First-principles data

r²SCAN run on MnP-type PdSi (space group Pnma), interstitial H finished: net cell magnetic moment change ΔM for one added H atom = 0.00 Bohr magnetons